When Mg₃ZnHg₂O₆ (C2) is calculated with MACE-MPA-0 (machine-learned potential), the unit-cell volume is 337.2 Å³, the number of formula units Z is 2 and the volume per atom is 14.05 Å³.
We ran PW91 on omega-Zr and found that its unit-cell volume (3 atoms) is 69.14 Å³.
When Zr₇N₈ (Fm-3m) is calculated with DFT (r2SCAN), the unit-cell volume is 759.0 Å³ and the number of atoms in the cell is 60.
When ZrAuIn (P-6m2) is calculated with DFT-PBEsol, the unit-cell volume is 59.37 Å³ and the number of formula units Z is 1.
When SbTeI (C2/m) is calculated with revPBE+D3, the unit-cell volume is 397.9 Å³, the number of atoms in the cell is 12 and the volume per atom is 33.16 Å³.
When HfTaCN (R3m) is calculated with DFT-PBE, the unit-cell volume (hexagonal axes) is 138.4 Å³ and the number of formula units Z is 3.
When ZrVAg₂Ga₄ (P4mm) is calculated with hybrid DFT (HSE06) (remark: doubtful: the cells may be in different spin or electronic states, so their differences needn't come from the stated change), the unit-cell volume is 138.1 Å³ and the number of atoms in the cell is 8.
We ran B3PW91 on Cs₃RbSe₂ (P-4m2) and found that its unit-cell volume is 297.7 Å³ and its number of formula units Z is 1.
We ran r²SCAN+U on Tl₄AcNp₃O₁₂ (C2/m) and found that its unit-cell volume (40 atoms) is 680.4 Å³ and its volume per atom is 17.01 Å³.
We ran r²SCAN+rVV10 on TaTcOsGe (F-43m) and found that its unit-cell volume is 236.2 Å³ and its number of atoms in the cell is 16.
When Y₂Ge₂O₇ (C2/m) is calculated with DFT-PBEsol, the unit-cell volume is 307.8 Å³ and the number of atoms in the cell is 22.
We ran SCAN+rVV10 on Rb₂Li₂CaZnSe₄ (C222) and found that its unit-cell volume (20 atoms) is 539.5 Å³.
We ran PBEsol+D3 on BaCaSn₂O₆ (P4/mmm) and found that its unit-cell volume is 133.3 Å³, its number of formula units Z is 1 and its volume per atom is 13.33 Å³.
We ran DFT (r2SCAN) on Fe5Ir7 (Cmmm) and found that its unit-cell volume is 321.6 Å³, its number of formula units Z is 2 and its volume per atom is 13.40 Å³.
We ran HSE06+D3 on IrTe₆Cl₃ (R-3c) and found that its unit-cell volume (hexagonal axes, Z = 6) is 1642 Å³.
When RbLiFe₂Cl₆ (P1) is calculated with r²SCAN+U+rVV10, the unit-cell volume is 256.5 Å³, the number of formula units Z is 1 and the volume per atom is 25.65 Å³.